DFT-PBEsol run on ZnCdMg2O4 (space group P-4m2) finished: VRH shear modulus G = 34.17 GPa, Hill Young's modulus EH = 93.69 GPa, stiffness matrix element C11 = 187.8 GPa, stiffness matrix element C12 = 67.49 GPa, stiffness matrix element C13 = 110.5 GPa